DFT results

Crystal & Space group & Theory & Result \\
\hline
strontium manganese molybdenum oxide (Sr$_2$MnMoO$_6$) & I4/m & r2SCAN+U & hole effective mass in the ab plane 1.8 m0; hole effective mass along the c axis 5.0 m0 \\
PbLuCuSe3 & Cmcm & r2SCAN & hole effective mass along a 0.39 m0; hole effective mass along the c axis 1.4 m0; effective mass of holes in the b direction 2.3 m0 \\
Pb$_5$O$_4$(SO$_4$) & P2$_1$/c & r2SCAN & hole effective mass at 11° from the c axis 1.7 m0; effective mass of holes in the b direction 3.8 m0; m$_h$* (11° from a*) 8.7 m0 \\
Nd3N2SeBr & Pnma & r2SCAN+rVV10 & effective mass of holes in the b direction 0.86 m0; hole effective mass along the c axis 7.1 m0; hole effective mass along a 7.7 m0 \\
magnesium cobalt iodide (Mg$_2$CoI$_6$) & P$\bar{3}$1m & r2SCAN+U+rVV10 & hole effective mass in the ab plane 1.9 m0; hole effective mass along the c axis 2.0 m0 \\
K2SeS2O6 & P21/c & r2SCAN & effective mass of holes in the b direction 4.2 m0; hole effective mass at 8 degrees from the crystallographic a direction 49 m0 \\
barium vanadium oxide (Ba$_2$V$_2$O$_7$) & P$\bar{1}$ & r2SCAN & hole effective mass m$_h$* at 39° from the b* axis 2.6 m0; m$_h$* (19° from a*) 9.1 m0; hole effective mass at 44° from the c axis 28 m0 \\
Rb3NdTm2O6 & C2/m & r2SCAN & hole effective mass at 12 degrees from the crystallographic a direction 2.2 m0; effective mass of holes in the b direction 3.1 m0; hole effective mass at 12° from the normal to the ab plane 4.1 m0 \\
sodium cerium molybdenum oxide (NaCeMoO$_4$) & Imma & r2SCAN+U & hole effective mass along the c axis 4.1 m0; effective mass of holes in the b direction 6.3 m0; hole effective mass along a 9.8 m0 \\
cesium gadolinium erbium telluride (Cs$_2$GdErTe$_4$) & P$\bar{3}$m1 & r2SCAN+rVV10 & hole effective mass in the ab plane 0.45 m0 \\
Cs4RbNaBi2 & P-6m2 & r2SCAN+rVV10 & hole effective mass in the ab plane 2.2 m0; hole effective mass along the c axis 7.5 m0 \\
KGeSe$_3$ & P$\bar{1}$ & r2SCAN+rVV10 & m$_h$* (26° from a*) 0.57 m0; m$_h$* at 19° from [10$\bar{1}$] 2.6 m0; m$_h$* at 9° from [1$\bar{1}$1] 4.3 m0 \\
barium indium ruthenium oxide (Ba$_3$InRu$_2$O$_9$) & P6$_3$/mmc & r2SCAN & hole effective mass in the ab plane 3.2 m0; hole effective mass along the c axis 20 m0 \\
Sr2TaO3N & Cmcm & r2SCAN & hole effective mass along the c axis 0.24 m0; effective mass of holes in the b direction 0.70 m0 \\
LaInTeO$_6$ & P312 & r2SCAN & hole effective mass in the ab plane 5.4 m0; hole effective mass along the c axis 3.9 m0 \\
strontium tungsten oxide (Sr$_5$W$_3$O$_{14}$) & Cc & r2SCAN & effective mass of holes in the b direction 2.7 m0; hole effective mass along a 3.0 m0; hole effective mass along the c axis 22 m0 \\
cesium mercury telluride (Cs$_2$HgTe$_2$) & I4/mmm & r2SCAN+rVV10 & hole effective mass in the ab plane 1.1 m0; hole effective mass along the c axis 3.5 m0 \\
cesium osmium oxide (Cs$_2$OsO$_5$) & Fmm2 & r2SCAN+rVV10 & hole effective mass along a 11 m0; hole effective mass along the c axis 12 m0; effective mass of holes in the b direction 14 m0 \\
calcium lanthanum chromium oxide (CaLa$_2$CrO$_6$) & P$\bar{1}$ & r2SCAN+U & m$_h$* at 18° from [111] 7.9 m0; m$_h$* at 7° from [1$\bar{1}$0] 13 m0; m$_h$* at 21° from [01$\bar{1}$] 16 m0 \\
Cs2Pt3USe6 & Fmmm, orthorhombic & r2SCAN+rVV10 & effective mass of holes in the b direction 3.0 m0; hole effective mass along the c axis 4.2 m0; hole effective mass along a 6.0 m0 \\
Ba2Mn2F11 & P32 & r2SCAN+U & hole effective mass along the c axis 15 m0 \\
lead titanium oxide (Pb$_3$TiO$_6$) & Cmc2$_1$ & r2SCAN & hole effective mass along a 0.84 m0; effective mass of holes in the b direction 3.6 m0; hole effective mass along the c axis 4.1 m0 \\
C$_7$H$_{10}$N$_2$ & P2$_1$/c & r2SCAN+rVV10 & effective mass of holes in the b direction 7.6 m0; hole effective mass along the c axis 12 m0 \\
Ba3DyRu2O9 & P63/mmc, hexagonal & r2SCAN & hole effective mass in the ab plane 3.1 m0 \\